Simulation summary

r²SCAN gives monoclinic AuY2Si (P2_1/m) a unit cell volume of 187.0 Å³ and a number of formula units Z of 2. MACE-MPA-0 (machine-learned potential) gives tetragonal HfSe2 (I-42d) a conventional cell volume (Z = 4) of 406.6 Å³ and a volume per atom of 33.88 Å³.